Nb4Si3 [I4/mcm] by r²SCAN → magnetic moment 0.00 μB per formula unit
Ni3CoF8 [C222] by r2SCAN+U → magnetic moment 5.00 μB per formula unit
ScBO [P-3m1] by r²SCAN → magnetic moment 0.00 μB per formula unit
Yb2(SeO4)3 [P2_1/c] by r²SCAN → magnetic moment 2.00 μB per formula unit
CoNiGe2 [P4/mmm] by LDA → magnetic moment 0.17 μB per formula unit
Ca6Zn2O [P2_1/c] by r2SCAN+rVV10 → magnetic moment 0.00 μB per formula unit
Mg4Al11O20 [R-3m] by r²SCAN → magnetic moment 0.00 μB per formula unit
perovskite YTiO3 [Pnma] by PBE0 → magnetic moment 1.0 μB per formula unit